Simulation summary

Within DFT-r2SCAN, Hf5S8 [R-3m] (remark: has imaginary modes; without LO-TO splitting) is found to have a top optical phonon of 398 cm⁻¹.

NaU3O5S3 [P-62m] was studied in r2SCAN shifted to the HSE06 gap, where its calculated onset above band gap equals 0.20 eV, its onset of direct absorption at 10 per μm equals 2.17 eV and its efficiency of an ideal solar cell 0.5 μm thick by direct absorption equals 21.1 %.

Within DFT-r2SCAN, Ni2Ga2Si [P-3m1] is found to have a shear modulus of 82.1 GPa, a Young's modulus of 210 GPa, a Poisson ratio of 0.28, a density of 7.27 g/cm³, a hydrostatic bulk modulus of 159 GPa and a universal anisotropy index of 0.20.

Within r2SCAN+rVV10, Y8GeAs3Te4 [R-3m] is found to have a states at the Fermi level of 0.34 per eV per atom.

Nb4AlC3 MAX phase was studied in DFT-r2SCAN, where its energy of formation equals -0.7 eV per atom.

Within DFT-r2SCAN, Ti4Mn3Ir [Pmmm] is found to have a net moment of 0.2 μB per atom.

AgBiMgCl6 [P-31c] was studied in r2SCAN+rVV10, where its mean Bader basin volume (Ag) equals 19.8 Å³, its mean Bader basin volume (Bi) equals 20.3 Å³, its mean Bader basin volume (Mg) equals 5.5 Å³ and its mean Bader basin volume (Cl) equals 29.8 Å³.

Within r2SCAN+rVV10, C17H19IN2O [P-1] is found to have a field gradient Vzz (O) of -16.9 ×10²¹ V/m², a field gradient's asymmetry (O) of 0.04, a quadrupole coupling size (O) of 10.4 MHz, a highest NQR line (O) of 3.13 MHz, a field gradient Vzz (I) of 108 ×10²¹ V/m² and a field gradient's asymmetry (I) of 0.11.

Within DFT-r2SCAN, Ba2Pd2Cu [Immm] is found to have a shear modulus of 17.7 GPa, a Young's modulus of 47.3 GPa, a Poisson ratio of 0.34, a density of 7.17 g/cm³, a hydrostatic bulk modulus of 47.7 GPa and a universal anisotropy index of 0.65.

Within DFT-r2SCAN, AgHgF4 [I4/mcm] is found to have a highest phonon frequency of 472 cm-1, a highest longitudinal phonon frequency at gamma of 446 cm-1, a mean phonon frequency of 206 cm-1, a Debye temperature of the mean phonon frequency of 394 K, a widest phonon gap of 0 cm-1 and a zero point energy of 38.2 meV/atom.

Within DFT-r2SCAN, MoRh2Pt [Amm2] is found to have an interband ε2 (0.5 eV) of 110, an interband ε2 (0.75 eV) of 62, an interband ε2 (1 eV) of 53, an interband ε2 (1.25 eV) of 48, an interband ε2 (1.5 eV) of 48 and an interband ε2 (2 eV) of 49.

Co3ZnN [Pm-3m] (no spin) was studied in DFT-r2SCAN, where its volume equals 10 Å³ per atom.

lithiomarsturite (LiCa2Mn2Si5O14(OH)) was studied in r2SCAN+U, where its shear modulus equals 53.9 GPa, its Young's modulus equals 137 GPa, its Poisson ratio equals 0.27, its density equals 3.25 g/cm³, its hydrostatic bulk modulus equals 99.1 GPa and its universal anisotropy index equals 0.53. As measured, it has a density of 3.32 g/cm³ (lithiomarsturite, measured specific gravity, natural sample).

Within DFT-r2SCAN, HfZr2Rh [P4/mmm] is found to have a states at the Fermi level per eV per atom of its element (Hf 5d) of 0.74, a states at the Fermi level per eV per atom of its element (Zr 4d) of 1.10 and a states at the Fermi level per eV per atom of its element (Rh 4d) of 0.60.

F-43m InAs(100) on F-43m ZnTe(100), fit 2 was studied in r2SCAN+rVV10, where its shortest distance across equals 2.42 Å.

Within DFT-r2SCAN, La5Cu4AgAl15 [I4mm] (spin-restricted) is found to have a density of 4.88 g/cm³, a cohesive energy of 4.18 eV/atom and a states at Fermi level of 0.268 per eV per atom.

KPbCrF6 [P-31c] was studied in r2SCAN + SOC, where its magnetic anisotropy constant equals -0.012 MJ/m³, its magnetic anisotropy energy equals -0.010 meV per magnetic atom and its spin magnetisation equals 0.24 T.

Within r2SCAN+U, TlPbNpBr6 [P-31c] is found to have a field gradient Vzz (Tl) of 1.15 ×10²¹ V/m², a field gradient's asymmetry (Tl) of 0.00, a field gradient Vzz (Pb) of 3.68 ×10²¹ V/m², a field gradient's asymmetry (Pb) of 0.00, a field gradient Vzz (Br) of -11.1 ×10²¹ V/m² and a field gradient's asymmetry (Br) of 0.44.

La4P3O4 [Amm2] was studied in DFT-r2SCAN, where its daylight through a 10 nm film equals 77 %, its width of hyperbolic range equals 0.75 eV and its mean interband ε2 from 800 to 2500 nm equals 0.17.

Within DFT-r2SCAN, Mn3SnN antiperovskite is found to have an energy of formation of -0.3 eV per atom.

Within r2SCAN+rVV10, amorphous Ge17S55Te28 (remark: a learned potential made the glass) is found to have a Young's modulus of 16.7 GPa, a mean coordination of 2.38 and a formation energy of -0.0807 eV/atom.

Ba7Br2Cl12 [P-6] was studied in r2SCAN+rVV10, where its energy above hull equals 28 meV/atom, its cohesive energy equals 4.58 eV/atom and its density equals 4.06 g/cm³.

Fe8As [I4/mmm] was studied in DFT-r2SCAN, where its magnetisation equals 2.28 T and its spin polarisation at Fermi level equals -49 %.

Ba2ScUO6 [Fm-3m] was studied in DFT-r2SCAN (remark: the magnetic order is undecided), where its net moment equals 0.0 μB per atom.